{"formula": "BaSrAg2Te2F2", "sg": "P4mm, #99", "case": "O_{F} defect, Δμ at the growth limit of lowest defect ΔH_f", "xc": "r2SCAN with HSE06 band edges", "formation energy with the Fermi level at midgap [eV]": -0.45}
{"formula": "C16H13ClO2S", "sg": "P-1, #2", "case": "V_{O} defect, chemical potentials from equilibrium with the compound's decomposition products, position 2i, (x, y, z) = (0.31, 0.68, 0.3)", "xc": "r2SCAN+rVV10 with HSE06 band edges", "remark": "Its formation energy is below zero at every Fermi level, so either the crystal takes up this defect in bulk, or a competing phase that would limit it isn't listed", "formation energy with the Fermi level at midgap [eV]": -1.27}
{"formula": "dialuminum triselenide (Al2Se3)", "sg": "Cc, #9", "case": "N_{Se} defect, Wyckoff site 4a, (x, y, z) = (0.16, 0.08, 0.38), atomic chemical potentials minimizing the defect formation energy", "xc": "r2SCAN+rVV10 with HSE06 band edges", "remark": "further charges may be stable", "formation energy with the Fermi level at midgap [eV]": 1.06}
{"formula": "DyNiBi", "sg": "F-43m", "case": "O on Bi's site, in the growth that favours it most", "xc": "r2SCAN with HSE06 band edges", "formation energy with the Fermi level at midgap [eV]": 4.79}
{"formula": "CaGaO(BO3)", "sg": "Ccc2", "case": "N on O's site, site 8d at 0.2 0.36 0.32, in the growth that favours it most", "xc": "r2SCAN with HSE06 band edges", "formation energy with the Fermi level at midgap [eV]": 2.66}